Ag2O3 [Fdd2] / SevenNet-0 (machine-learned potential) / unit cell volume: 546.1 Å³ / number of atoms in the cell: 40 / volume per atom: 13.65 Å³
ordered W0.5Mo0.5 [Cmmm] / GGA-PBE / unit-cell volume (4 atoms): 63.97 Å³
eta2-AlCu [C2/m] / PET-OMat-S (machine-learned potential) / volume of the unit cell (Z = 10): 279.4 Å³
GaAl4As5 [Cm] / r²SCAN / unit cell volume: 457.2 Å³ / number of formula units Z: 2
rock-salt LaP / optB88-vdW / volume of the conventional unit cell: 221.4 Å³ / number of formula units Z: 4
CaP2GeO6 [R-3] / MACE-MPA-0 (machine-learned potential) (remark: doubtful: it relaxed to a cell whose proportions differ from the given one's by over 8%) / unit-cell volume (hexagonal axes, Z = 3): 423.3 Å³ / volume per atom: 14.11 Å³
SmAuSn [P6_3mc] / MACE-MPA-0 (machine-learned potential) / volume of the conventional unit cell: 149.5 Å³ / number of formula units Z: 2 / volume per atom: 24.91 Å³
Pd6Ag2B [Fm-3m] / GGA-PBEsol / unit cell volume: 515.8 Å³ / number of formula units Z: 4
YHf2Rh3 [P4/mmm] / r²SCAN / volume of the conventional unit cell (6 atoms): 109.9 Å³
PbMgSSe [Pmm2] / GGA-PBEsol / cell volume V (Z = 1): 119.8 Å³
RuNiSn4 [R-3m] / BEEF-vdW / cell volume (hexagonal axes): 390.9 Å³ / number of atoms in the cell: 18 / volume per atom: 21.72 Å³
In4Sb3P [P-43m] / GGA-PBEsol / volume of the unit cell: 257.0 Å³ / number of atoms in the cell: 8 / volume per atom: 32.13 Å³
PbNdZnTaO6 [F-43m] / MACE-MPA-0 (machine-learned potential) / unit cell volume (Z = 4): 528.8 Å³
Ce3Pt2 [R-3] / r²SCAN / cell volume V (hexagonal axes, Z = 9): 1199 Å³
AlVO4 [P2/c] / r²SCAN+rVV10 / unit cell volume (Z = 2): 108.5 Å³
KCr2Mn6O16 [P-1] / PBE+U / conventional cell volume: 291.5 Å³ / number of atoms in the cell: 25